{"formula": "MgSiAsP", "sg": "Cc", "xc": "DFT-r2SCAN", "Frohlich mass (hole) [m_e]": 0.39, "Frohlich mass (electron) [m_e]": 0.35}